First-principles data

When Mo3Ta4Nb2 [P-3m1, No. 164] is calculated with DFT-PBEsol, the unit cell volume is 150.2 Å³ and the number of formula units Z is 1.
When H4MnSOCl2 [C2, No. 5] is calculated with r2SCAN+D3(BJ), the volume of the conventional unit cell is 263.6 Å³ and the number of atoms in the cell is 18.
When BaSrCa2Bi2S [Fmm2] is calculated with PET-OMAD-S (machine-learned potential), the volume of the unit cell is 957.6 Å³ and the number of formula units Z is 4.
We ran r2SCAN+U on Cr2VMoO8 [Immm] and found that its conventional cell volume (24 atoms) is 244.8 Å³ and its volume per atom is 10.20 Å³.
When Mg6LaSc [P4/mmm] is calculated with DFT-PBEsol, the volume of the conventional unit cell (8 atoms) is 191.6 Å³.
We ran DFT-r2SCAN on Am2SrBaO6 [P2_1/m, No. 11] and found that its volume of the conventional unit cell is 323.4 Å³ and its number of formula units Z is 2.
When Rh3Nb2Mn [P4/mmm, No. 123] is calculated with SevenNet-l3i5 (machine-learned potential) (remark: not the ground state; doubtful: it relaxed to a cell whose proportions differ from the given one's by over 8%), the volume of the unit cell is 92.56 Å³, the number of formula units Z is 1 and the volume per atom is 15.43 Å³.
We ran PET-MAD-S 1.6 (machine-learned potential) on InGaTlSb3 [Imm2] and found that its unit cell volume is 404.5 Å³, its number of formula units Z is 2 and its volume per atom is 33.71 Å³.
We ran DFT (LDA) on TlRbS [P3m1, No. 156] and found that its unit cell volume (Z = 1) is 93.88 Å³.
We ran TPSS on PbSnBeMgP2As2 [P1, No. 1] and found that its unit cell volume is 196.7 Å³ and its number of formula units Z is 1.
When Au3NaTe2 [P-3m1, No. 164] is calculated with HSEsol, the conventional cell volume is 180.6 Å³ and the number of formula units Z is 1.
We ran DFT-r2SCAN on LaMgAl4 [F-43m] and found that its volume of the conventional unit cell (24 atoms) is 497.7 Å³ and its volume per atom is 20.74 Å³.
When Cu5Mg [P6/mmm, No. 191] is calculated with HISS+SOC, the volume of the unit cell is 85.20 Å³ and the number of atoms in the cell is 6.
When marcasite-type RuN2 is calculated with SCAN, the volume of the conventional unit cell (Z = 2) is 53.73 Å³.
We ran PET-OMat-S (machine-learned potential) on MgHf2Si2 [Immm, No. 71] and found that its volume of the conventional unit cell (10 atoms) is 176.2 Å³.
We ran DFT-HSE06 on N6H24Tl3Mg8OsF27 [R-3, No. 148] and found that its conventional cell volume (hexagonal axes) is 1861 Å³, its number of formula units Z is 3 and its volume per atom is 8.990 Å³.
When Cu2Ni [I4/mmm, No. 139] is calculated with DFT-HSE06, the volume of the conventional unit cell is 68.22 Å³, the number of formula units Z is 2 and the volume per atom is 11.37 Å³.
When GaCd3Ag3Te6 [R3, No. 146] is calculated with r2SCAN+rVV10, the volume of the unit cell (hexagonal axes, Z = 3) is 1178 Å³ and the volume per atom is 30.21 Å³.
We ran DFT (LDA) on NbIr2VO8 [Imm2, No. 44] and found that its conventional cell volume (24 atoms) is 251.1 Å³ and its volume per atom is 10.46 Å³.
We ran r2SCAN+D3 on cubic WNa2O4 and found that its cell volume V (Z = 8) is 737.5 Å³ and its volume per atom is 13.17 Å³.
We ran DFT-r2SCAN on Nowotny–Juza ZnLiP and found that its unit cell volume is 185.4 Å³ and its number of formula units Z is 4.
We ran DFT (LDA) on h-Al2Ti and found that its volume of the unit cell (Z = 4) is 182.3 Å³.
When Ca2SbTaO6 [I4/m, No. 87] is calculated with PET-OMat-S (machine-learned potential), the volume of the unit cell is 279.0 Å³ and the number of formula units Z is 2.
When Rh2WTaSi2 [P2_1/m, No. 11] is calculated with DFT-r2SCAN, the volume of the conventional unit cell is 169.9 Å³ and the number of formula units Z is 2.